Simulation summary

cubic KSbF6 in Fm-3m
functional: HSE06
remark: doubtful: two programs disagree under PBEsol
average distance from the K site to its 6 nearest neighbors: 2.655 angstrom